compound & space group & method & remark & result \\
\hline
monoclinic calcium cadmium oxide Ca₄CdO₅ & C2/m, monoclinic & HSEsol & - & magnetic moment per formula unit 0.00 μB \\
orthorhombic magnesium silver vanadium oxide Mg₂Ag₃VO₆ & Fddd, orthorhombic & r2SCAN meta-GGA & - & magnetic moment 0.01 μB/formula unit \\
Ca2Mn3As2O2 & I-4m2 & SOGGA & another spin order may be lower & magnetic moment 3.73 μB per formula unit \\
Ga3CrTe6 & P21/m & r2SCAN+rVV10 & the magnetic order is undecided & magnetic moment 3.0 μB/formula unit \\
tetragonal intermetallic ZrIrAl₅ & P4/mmm, tetragonal & r2SCAN meta-GGA & - & magnetic moment 0.00 μB/formula unit \\
Th2Ni3IrGe4 & P4mm & r2SCAN meta-GGA & - & magnetic moment 0.00 μB per formula unit \\
TiNiSi-type CoMnGe & - & DFT-LDA & - & magnetic moment per formula unit 3.32 μB \\
monoclinic KCoSe₂O₈ & C2/m, monoclinic & r2SCAN+U & - & magnetic moment 0.00 μB per formula unit \\
monoclinic barium thulium oxide Ba₃Tm₂O₆ & C2/m, monoclinic & HSE06 hybrid DFT & 4f moments left out & total magnetic moment per formula unit 0.00 μB \\
orthorhombic radium barium antimonide RaBa₂Sb₂ & Pnma, orthorhombic & r2SCAN+rVV10 & - & magnetic moment 0.00 μB/formula unit \\
tetragonal intermetallic CrAu₄Mg₃ & I4/mmm, tetragonal & r2SCAN meta-GGA & not the ground state & magnetic moment 4.18 μB per formula unit \\
CoFeAl & I4mm & LDA (VWN) & another spin order may be lower & magnetic moment 2.99 μB/formula unit \\